Calculated properties

Compound; Space group; System; Method; Remark; Result; measured
ThFeH6; R-3m; -; r2SCAN meta-GGA; -; energy separation between the two highest valence bands 0.14 eV; -
Ag3TiF7; R3m; -; r2SCAN meta-GGA; -; "per-axis rms displacement of Ag atoms from equilibrium at 298 K 0.122 Å; per-axis rms displacement of Ti atoms from equilibrium at 298 K 0.094 Å; per-axis rms displacement of F atoms from equilibrium at 298 K 0.134 Å"; -
Fm-3m CdO(100) on P42/nmc ZrO2(001); -; -; r²SCAN+rVV10 with HSE06 band edges; -; "hole barrier from CdO into ZrO2 1.30 eV; electron barrier from ZrO2 into CdO -3.52 eV"; -
Na3InPu3Se8; R-3m; -; r²SCAN+rVV10; -; "μ0M 0.40 T; DOS spin polarization at EF 100 %"; -
Ruddlesden–Popper Sr3Ti2O7; I4/mmm; neutral titanium vacancy (V_Ti), Ti-rich; r2SCAN meta-GGA; -; "formation energy before geometry optimization 17.18 eV; ΔM_tot 2 μ_B"; -
Ag2ZrF6; P42/mnm; (001) slab, Ag termination above 2 F, from the bulk band edges; r2SCAN meta-GGA; -; conduction band minimum below the vacuum level 3.0 eV; -
TiCu9In2; R-3m; -; r2SCAN meta-GGA; -; "average Bader charge of Ti 1.42 e; average Bader charge of Cu -0.24 e; average Bader charge of In 0.37 e"; -
LiYMo2O8; P-1; (001) slab; r2SCAN meta-GGA; -; surface energy γ 0.3 J/m2; -
BaMg4O5; C2/m; -; DFT-LDA; doubtful; conduction-band effective mass 0.38 mₑ; -
La6Mg23; Fm-3m; -; r2SCAN meta-GGA; -; "ε2 at 3 eV excluding the intraband (Drude) term 11; ε2 at 5 eV excluding the intraband (Drude) term 2.7"; -
Magnéli phase Ti6O11; P-1; -; r2SCAN meta-GGA; -; heat of formation -3.3 eV/atom; formation enthalpy -5248.1 kJ/mol (298 K)
ZnAlSbTe; Pmm2; -; AFQMC on cohesion (with the RPA's size correction); -; "E_coh (AFQMC) 2.93 eV/atom; ratio of the correlation contribution to the total cohesive energy 47.8 %"; -